DFT-r2SCAN run on intermetallic Cu5Al (No. 38) finished: volume-specific absorption cross-section σ_abs/V of a small sphere in H₂O (400–700 nm) = 21 μm²/μm³, volume-specific absorption cross-section σ_abs/V of a small sphere in H₂O (700–1350 nm) = 2.2 μm²/μm³